Computed values

compound & symmetry & case & theory & result \\
\hline
cubic MoWHfTa & F4̄3m, no. 216 & at the lattice parameters of TaNbWMo & HISS & density of states N(E) averaged over approximately EF ± 0.2 eV 0.914 states/eV per atom; Fermi-surface average of vF 6.634 10⁵ m/s \\
orthorhombic Sc₄S₃ & Cmmm, no. 65 & +2.25% [010]/[100] shear strain & GGA-PBEsol & density of states N(E) averaged over approximately EF ± 0.2 eV 0.465 states/eV per atom; E_strained − E_unstrained 1.144 meV atom⁻¹; shear stress 0.877 GPa \\